First-principles data

Within DFT (r2SCAN), TiW7 (Cmmm) is found to have a conventional cell volume (16 atoms) of 254.7 Å³.
Within MACE-MPA-0 (machine-learned potential), Sn₃SSeTe (Cm) is found to have a unit cell volume (12 atoms) of 343.0 Å³ and a volume per atom of 28.58 Å³.
SiGe (P63/mmc) was studied in GFN1-xTB (tight binding), where its unit cell volume equals 74.30 Å³ and its number of atoms in the cell equals 4.
the zinc titanium nitride ZnTi$_{6}$N$_{4}$ (Cmcm) was studied in DFT (r2SCAN), where its unit cell volume equals 494.6 Å³ and its number of formula units Z equals 4.
C$_{14}$H$_{18}$O$_{8}$ (P2$_{1}$) was studied in r2SCAN+rVV10, where its cell volume V equals 713.6 Å³ and its number of formula units Z equals 2.
the potassium tantalum niobium oxide K$_{2}$TaNbO$_{6}$ (Fm-3m) was studied in MACE-MPA-0 (machine-learned potential), where its unit cell volume equals 528.8 Å³ and its number of formula units Z equals 4.
Within DFT (PBE), CoFe intermetallic (P-6m2) is found to have a volume of the unit cell of 20.50 Å³ and a number of atoms in the cell of 2.
NiPt$_{2}$Co intermetallic (P4/mmm) was studied in DFT (PBEsol), where its cell volume V (4 atoms) equals 51.68 Å³ and its volume per atom equals 12.92 Å³.
Within DFT (r2SCAN), the zirconium indium carbide Zr$_{4}$InC$_{3}$ (P6$_{3}$/mmc) is found to have a unit cell volume of 252.2 Å³ and a number of formula units Z of 2.
Within DFT (r2SCAN), Ni$_{6}$ZnIn intermetallic (P4/mmm) is found to have a unit cell volume of 94.88 Å³ and a number of atoms in the cell of 8.
Within DFT (r2SCAN), Pt$_{2}$CuZn intermetallic (Cmmm) is found to have a unit-cell volume of 110.2 Å³, a number of formula units Z of 2 and a volume per atom of 13.78 Å³.
NbWRu₆Si₄ (I4/mmm) was studied in SevenNet-l3i5 (machine-learned potential), where its volume of the unit cell (24 atoms) equals 333.5 Å³.